| formula | symmetry | case | theory | ZPL for capture of a valence-band hole (initial charge state -1) [eV] | structural relaxation energy after a defect of charge -1 captures a hole [eV] | mean energy of the phonons coupled to hole capture by a centre of charge -1 [meV] | lower bound on the Huang–Rhys factor S for hole capture in charge state -1 | classical barrier for nonradiative hole capture in charge state -1 [eV] | PL band maximum ħω_max for radiative capture of a VBM hole in charge state -1 [eV] |
|---|---|---|---|---|---|---|---|---|---|
| BaMgTe2O7 | Ama2, no. 40 | point defect F(O), site 8c at 0.01 0.34 0.81 | r2SCAN with HSE06 band edges | 2.30 | 1.03 | 49 | 20.8 | 0.40 | 1.27 |